| Compound | Space group | Method | Result |
|---|---|---|---|
| K3Cd2PtO6 | C2/m | DFT (r2SCAN) | energy above hull (E_hull) 0.0 meV atom⁻¹; crystal binding energy relative to isolated atoms 3.53 eV/atom; total density of states (TDOS) at EF 0.39 per eV per atom; γ_bare 11.2 mJ/(mol K²); mass density 6.08 g/cm3; E_form (SOC) -1.260 eV/atom |
| NbZnGaAl | I-4m2 | DFT (r2SCAN) | energy above hull (E_hull) 80 meV atom⁻¹; crystal binding energy relative to isolated atoms 3.89 eV/atom; total density of states (TDOS) at EF 0.34 per eV per atom; γ_bare 3.16 mJ/(mol K²); mass density 6.76 g/cm3 |
| CrS2 | P-3m1 | r2SCAN+rVV10 | energy above hull (E_hull) 120 meV atom⁻¹; crystal binding energy relative to isolated atoms 4.06 eV/atom; total density of states (TDOS) at EF 0.52 per eV per atom; γ_bare 3.69 mJ/(mol K²); mass density 3.73 g/cm3 |
| DyPd2Si | Pnma | DFT (r2SCAN) | energy above hull (E_hull) 0.0 meV atom⁻¹; total density of states (TDOS) at EF 0.34 per eV per atom; γ_bare 3.20 mJ/(mol K²); mass density 9.62 g/cm3 |
| Sc12TiIn3 | P4/mmm | DFT (r2SCAN) | energy above hull (E_hull) 49 meV atom⁻¹; crystal binding energy relative to isolated atoms 4.00 eV/atom; total density of states (TDOS) at EF 0.68 per eV per atom; γ_bare 25.6 mJ/(mol K²); mass density 4.18 g/cm3 |
| Cu2NiMn3O8 | R-3m | r2SCAN+U | energy above hull (E_hull) 12 meV atom⁻¹; total density of states (TDOS) at EF 0.09 per eV per atom; γ_bare 3.1 mJ/(mol K²); mass density 5.58 g/cm3 |
| AuZn4Ga | Imma | DFT (r2SCAN) | energy above hull (E_hull) 54 meV atom⁻¹; crystal binding energy relative to isolated atoms 2.09 eV/atom; total density of states (TDOS) at EF 0.25 per eV per atom; γ_bare 3.48 mJ/(mol K²); mass density 9.46 g/cm3; E_form (SOC) -0.072 eV/atom |
| MnPd6Cu3 | P21/m | DFT (r2SCAN) | energy above hull (E_hull) 25 meV atom⁻¹; crystal binding energy relative to isolated atoms 4.15 eV/atom; total density of states (TDOS) at EF 0.59 per eV per atom; γ_bare 13.9 mJ/(mol K²); mass density 10.54 g/cm3 |
| HfZrNiRh | F-43m | DFT (r2SCAN) | energy above hull (E_hull) 123 meV atom⁻¹; crystal binding energy relative to isolated atoms 6.12 eV/atom; total density of states (TDOS) at EF 0.86 per eV per atom; γ_bare 8.16 mJ/(mol K²); mass density 10.64 g/cm3; E_form (SOC) -0.584 eV/atom |
| ScFe4Al8 | I4/mmm | DFT (r2SCAN) | energy above hull (E_hull) 0.0 meV atom⁻¹; crystal binding energy relative to isolated atoms 4.33 eV/atom; total density of states (TDOS) at EF 0.45 per eV per atom; γ_bare 13.7 mJ/(mol K²); mass density 4.37 g/cm3 |
| Y2ScSi2 | P4/mbm | DFT (r2SCAN) | energy above hull (E_hull) 0.0 meV atom⁻¹; crystal binding energy relative to isolated atoms 5.15 eV/atom; total density of states (TDOS) at EF 0.54 per eV per atom; γ_bare 6.35 mJ/(mol K²); mass density 4.15 g/cm3 |
| Ti3AgN | Pm-3m | DFT (r2SCAN) | energy above hull (E_hull) 30 meV atom⁻¹; crystal binding energy relative to isolated atoms 5.21 eV/atom; total density of states (TDOS) at EF 0.49 per eV per atom; γ_bare 5.80 mJ/(mol K²); mass density 6.24 g/cm3 |
| Mn3B2 | P4/mbm | DFT (r2SCAN) | energy above hull (E_hull) 78 meV atom⁻¹; crystal binding energy relative to isolated atoms 4.71 eV/atom; total density of states (TDOS) at EF 0.58 per eV per atom; γ_bare 6.85 mJ/(mol K²); mass density 7.00 g/cm3 |
| LaMg4Rh | Pmma | DFT (r2SCAN) | energy above hull (E_hull) 0.0 meV atom⁻¹; crystal binding energy relative to isolated atoms 3.04 eV/atom; total density of states (TDOS) at EF 0.54 per eV per atom; γ_bare 7.62 mJ/(mol K²); mass density 4.02 g/cm3 |
| ordered W0.5Mo0.5Be2 | P-3m1 | DFT (r2SCAN) | energy above hull (E_hull) 0.0 meV atom⁻¹; crystal binding energy relative to isolated atoms 5.12 eV/atom; total density of states (TDOS) at EF 0.30 per eV per atom; γ_bare 2.16 mJ/(mol K²); mass density 8.42 g/cm3; E_form (SOC) -0.323 eV/atom |
| Ni3Zn2Ge | P-3m1 | DFT (r2SCAN) | energy above hull (E_hull) 15 meV atom⁻¹; crystal binding energy relative to isolated atoms 3.71 eV/atom; total density of states (TDOS) at EF 0.49 per eV per atom; γ_bare 6.90 mJ/(mol K²); mass density 8.95 g/cm3 |
| ScIrGa | Pnma | DFT (r2SCAN) | energy above hull (E_hull) 9 meV atom⁻¹; crystal binding energy relative to isolated atoms 5.60 eV/atom; total density of states (TDOS) at EF 0.50 per eV per atom; γ_bare 3.57 mJ/(mol K²); mass density 10.02 g/cm3; E_form (SOC) -0.924 eV/atom |
| Nb4AuC2 | Cmcm | DFT (r2SCAN) | energy above hull (E_hull) 31 meV atom⁻¹; crystal binding energy relative to isolated atoms 6.83 eV/atom; total density of states (TDOS) at EF 0.41 per eV per atom; γ_bare 6.79 mJ/(mol K²); mass density 9.70 g/cm3; E_form (SOC) -0.506 eV/atom |
| Sc6Ga5Sb | Cmmm | DFT (r2SCAN) | energy above hull (E_hull) 131 meV atom⁻¹; crystal binding energy relative to isolated atoms 4.04 eV/atom; total density of states (TDOS) at EF 0.65 per eV per atom; γ_bare 18.4 mJ/(mol K²); mass density 5.29 g/cm3; E_form (SOC) -0.630 eV/atom |
| Hf2Ti3Ir | P6_3/mmc | DFT (r2SCAN) | energy above hull (E_hull) 0.0 meV atom⁻¹; crystal binding energy relative to isolated atoms 6.10 eV/atom; total density of states (TDOS) at EF 1.22 per eV per atom; γ_bare 17.34 mJ/(mol K²); mass density 10.64 g/cm3; E_form (SOC) -0.454 eV/atom |
| Mg3Ni2 | R-3 | DFT (r2SCAN) | energy above hull (E_hull) 114 meV atom⁻¹; crystal binding energy relative to isolated atoms 2.91 eV/atom; total density of states (TDOS) at EF 0.50 per eV per atom; γ_bare 5.90 mJ/(mol K²); mass density 3.93 g/cm3 |
| Ag3PuI2Cl6 | C2/m | r2SCAN+U | energy above hull (E_hull) 66 meV atom⁻¹; total density of states (TDOS) at EF 0.50 per eV per atom; γ_bare 14.2 mJ/(mol K²); mass density 4.96 g/cm3; total DOS at the Fermi energy calculated with SOC 0.64 per eV per atom |
| SrIrZn | Imma | DFT (r2SCAN) | energy above hull (E_hull) 76 meV atom⁻¹; crystal binding energy relative to isolated atoms 3.76 eV/atom; total density of states (TDOS) at EF 0.56 per eV per atom; γ_bare 3.93 mJ/(mol K²); mass density 9.81 g/cm3; E_form (SOC) -0.288 eV/atom |
| YScCu | P-62m | DFT (r2SCAN) | energy above hull (E_hull) 10 meV atom⁻¹; crystal binding energy relative to isolated atoms 4.19 eV/atom; total density of states (TDOS) at EF 0.55 per eV per atom; γ_bare 3.93 mJ/(mol K²); mass density 4.90 g/cm3 |